First-principles data

With optB86b-vdW, we obtain for TaNbW8Mo2 (space group Cm) (remark: doubtful: it includes the strain energy of another functional's geometry) an excess enthalpy over a mechanical mixture of Amm2 NbW4Mo and Amm2 TaW4Mo of -0.111 meV per atom.

With DFT (r2SCAN), we obtain for SrNbO2N (space group I4/mcm) an energy offset between the first and second valence bands of 0.44 eV.

With DFT (r2SCAN), we obtain for Lu2OsPd (space group P4/mmm) a Vzz(Lu) of 5.32 ×10²¹ V/m², an EFG asymmetry (Lu) of 0.00, a Lu quadrupolar coupling magnitude of 449 MHz, a highest nuclear quadrupole resonance frequency of lutetium of 96.1 MHz, a Vzz(Pd) of -6.66 ×10²¹ V/m² and an EFG asymmetry (Pd) of 0.00.

Calculations on the (11-20) surface of LaCrAs2 (space group R-3m) (4.0 Å film) with r2SCAN+rVV10 yield a DOS within ~0.2 eV of EF of 0.383 states/eV per atom, a spin polarization ratio near the Fermi energy of 99.75 % and a largest local spin magnetic moment μ_spin of 3.205 μB.

With r2SCAN+rVV10, we obtain for melt-quenched amorphous indium zinc aluminum oxide (In0.55Zn0.35Al0.1O1.325) (remark: a learned potential made the glass) an electronic dielectric constant εel of 4.29 and a static dielectric constant of 14.8.

With r2SCAN+D3(BJ), we obtain for TiAsPO6F2 (space group P3m1) a highest zone-center phonon frequency of the computed cell of 1117 cm^-1.

Calculations on La2YSn (space group P4/mmm) with DFT (r2SCAN) yield an ab-plane ρ × λ of 17.05 10⁻¹⁶ Ω m² and a c-axis resistivity–mean free path product of 15.79 10⁻¹⁶ Ω m².

With r2SCAN+D3(BJ), we obtain for Nb4Si3GeSe4 (space group I-42m) a lowest Γ-point phonon frequency excluding acoustic modes (imaginary reported as negative) of 92.65 cm^-1.

With hybrid DFT (HSE06), we obtain for magnesium replacing copper next to zinc replacing copper in Cu2O (cuprous oxide) (space group Pn-3m) (remark: the host may rearrange around Mg_Cu–Zn_Cu(+1)) an Eb (Mg_Cu• + Zn_Cu× -> (Mg_Cu–Zn_Cu)•, energy released on pairing) of 0.58 eV.

With DFT (r2SCAN), we obtain for YPdP (space group P6_3/mmc) a Re(ε) at 633 nm of 9.1 and an imaginary part of the relative permittivity at 633 nm of 19.

Calculations on Ca12Al14O33 (C12A7) (space group I-4) with B3LYP (remark: the highest polar mode's) yield a long-wavelength transverse optical (TO) phonon frequency of 919 cm^-1.

Calculations on CaMg2Ga2N4 (space group Cm) (absolute temperature 600 K) with DFT (r2SCAN) yield a κL of 4.8 W m⁻¹ K⁻¹, a phonon thermal conductivity of the isotopically pure crystal of 4.8 W m⁻¹ K⁻¹, a lattice thermal conductivity at a grain size of 100 nm of 3.8 W m⁻¹ K⁻¹, a lattice thermal diffusivity of 1.6 mm²/s, a heat capacity at constant volume (Cv) of 3.07 MJ/(m³ K) and an anharmonic phonon linewidth as a percentage of phonon frequency (weighted by heat capacity) of 3.1.

With DFT (r2SCAN), we obtain for LaScNi2P2 (space group P-3m1) a resistivity × MFP, worst axis of 36.0 ×10⁻¹⁶ Ω m².

Calculations on the (0001) TiP2O6F2 surface (space group P-3) (outermost layer F, subsurface P, from the bulk band edges) with r2SCAN+rVV10 yield a surface electron affinity χ of 5.14 eV.

Calculations on Cu4In3Bi (space group Cm) with DFT-PBEsol yield a DOS within ~0.4 eV of EF of 0.353 states/eV per atom and an energy relative to the ordered Pmm2 structure of -5.441 meV per atom.

Calculations on N on Te's site in CsLiHgTe2 (space group I-4m2) with r2SCAN+rVV10 with HSE06 band edges yield a N_unpaired (q = 0) of 1 and a N_unpaired (q = -1) of 0.00.

Calculations on CsRb2Cu2Cl6 (space group C2/m) with hybrid DFT (HSE06) yield a theoretical smallest valence-to-conduction band separation at the same k-point of 0.32 eV.

Calculations on Ta3Co5 (space group Cmcm) with DFT (r2SCAN) yield a heat of formation of -0.11 eV/atom.

With r2SCAN+rVV10, we obtain for Sc2SI2 (space group R-3m) a heat of formation of -1.70 eV/atom.

Calculations on La3Fe4Ga4 (space group I-43m) with DFT (r2SCAN) yield a La 5d partial density of states at the Fermi level per eV per La atom of 0.53, a La 4f partial density of states at the Fermi level per eV per La atom of 0.053, a Fe 3d partial density of states at the Fermi level per eV per Fe atom of 0.51, a Ga 4s partial density of states at the Fermi level per eV per Ga atom of 0.011 and a Ga 4p partial density of states at the Fermi level per eV per Ga atom of 0.28.

With DFT (r2SCAN), we obtain for Pu5AsS4 (space group I4/m) a heat of formation of -2.04 eV/atom.

Calculations on zinc replacing lithium in LiBaOH (space group P4/nmm) (1-in-8 replacement) with r2SCAN+rVV10 (remark: doubtful: the moment doesn't fit the electron count, so bands are partly filled on this k-mesh) yield a net spin magnetisation per cell of 0.852 μB and a largest local spin magnetic moment μ_spin of 0.092 μB.

With r2SCAN+rVV10, we obtain for the Ti-terminated titanium diboride (0001)/gallium(010) interface an interface separation energy of 3.86 J m-2, a wetting angle of 0 deg and an interlayer distance at the interface of 2.10 Å.

With rev-vdW-DF2, we obtain for MoSnSe4 (space group Imm2) a magnetic moment per atom of 0.18 μB/atom.